DFT results

HSE06+BSE run on hexagonal Xe (xenon) [No. 194], at 3 GPa finished: index of refraction n at a wavelength of 589 nm accounting for electron-hole attraction = 1.849 [experiment: Xe (solid, Fm-3m) at ambient pressure: refractive index = 1.49 (at 488 nm, 60 K)]
r²SCAN run on monoclinic MnAsS [No. 14] finished: formation energy = -0.5 eV/atom